DFT results

Ca2ZnO3 [P-3m1]
functional: DFT-PBEsol
remark: doubtful: two programs disagree under PBEsol
birefringence (extraordinary less ordinary index): -0.047